Computed values

Crystal, Space group, Theory, Remark, Net magnetic moment [μB per formula unit]
LiDyS2, P63/mmc, vdW-DF3-opt2, 4f moments left out, 0.00
CaCo2As2, P4/nmm, GGA-PBEsol, other calculations of this phase find no net moment, 0.51
nickel(IV) oxide, No. 58, r²SCAN, -, 0.00
Ga(H2PO2)3, R-3, r²SCAN, -, 0.00
scandium vanadium carbide (Sc5V2C7), No. 65, GGA-PBE, -, 0.15
manganese nickel nitride, No. 140, r²SCAN, -, 0.00
silver manganese telluride (AgMnTe2), No. 122, GGA-PBE, -, 4.0
manganese iron fluoride (MnFeF6), No. 13, r²SCAN+U, -, 0.00
lanthanum nickel selenide (La2Ni2Se5), No. 14, r²SCAN+rVV10, -, 0.00
Mn-Fe-Pt compound MnFePt6, No. 123, SCAN, -, 9.26
strontium nickel rhodium arsenide (Sr2Ni3RhAs4), No. 115, r²SCAN, -, 0.00
NaFeBO3, No. 15, r²SCAN, -, 0.00
yttrium aluminum silicide (YAlSi), No. 109, r²SCAN, -, 0.00
Sr3CuAu2, Pnma, r²SCAN, -, 0.00
strontium iridium oxide (Sr4IrO6), No. 167, r²SCAN, -, 1.00
Mn-Co-Ni compound Mn2CoNi, No. 123, LDA, -, 8.34